DFT results

CsLiSO3·2H2O [Cm], electrons in the conduction band / HSE06 + spin-orbit coupling / absolute Seebeck coefficient S(T = 300 K) at doping level N = 1e+18 cm⁻³ -572 μV/K / absolute Seebeck coefficient S(T = 300 K) at doping level N = 1e+19 cm⁻³ -375 μV/K / absolute Seebeck coefficient S(T = 300 K) at doping level N = 1e+20 cm⁻³ -184 μV/K / absolute Seebeck coefficient S(T = 300 K) at doping level N = 1e+21 cm⁻³ -55 μV/K
Mg2Nb2O7 [C2/m], hole carriers / HSE06 + spin-orbit coupling / absolute Seebeck coefficient S(T = 300 K) at doping level N = 1e+18 cm⁻³ 574 μV/K / absolute Seebeck coefficient S(T = 300 K) at doping level N = 1e+19 cm⁻³ 377 μV/K / absolute Seebeck coefficient S(T = 300 K) at doping level N = 1e+20 cm⁻³ 192 μV/K / absolute Seebeck coefficient S(T = 300 K) at doping level N = 1e+21 cm⁻³ 80 μV/K
BaUSi2O8 [Cmcm], electrons in the conduction band / HSE06 + spin-orbit coupling (remark: The electrons are so heavy that they may hop rather than move in bands, which the calculation assumes) / absolute Seebeck coefficient S(T = 300 K) at doping level N = 1e+18 cm⁻³ -798 μV/K / absolute Seebeck coefficient S(T = 300 K) at doping level N = 1e+19 cm⁻³ -600 μV/K / absolute Seebeck coefficient S(T = 300 K) at doping level N = 1e+20 cm⁻³ -401 μV/K / absolute Seebeck coefficient S(T = 300 K) at doping level N = 1e+21 cm⁻³ -196 μV/K
PtSi3As2 [P1], electrons in the conduction band / r2SCAN + spin-orbit coupling (remark: The undoped crystal's own electrons and holes change the coefficient by 10 μV/K or more up to 10¹⁸ per cm³ at 600 K and up to 10¹⁹ at 900 K, and the second set's often at heavier doping and lower temperature too. Those values hang on the gap, and on giving electrons and holes the same relaxation time. r2SCAN usually makes a gap too narrow. HSE06 gives these bands a gap of 0.76 eV) / absolute Seebeck coefficient S(T = 300 K) at doping level N = 1e+18 cm⁻³ -372 μV/K / absolute Seebeck coefficient S(T = 300 K) at doping level N = 1e+19 cm⁻³ -191 μV/K / absolute Seebeck coefficient S(T = 300 K) at doping level N = 1e+20 cm⁻³ -105 μV/K / absolute Seebeck coefficient S(T = 300 K) at doping level N = 1e+21 cm⁻³ -28 μV/K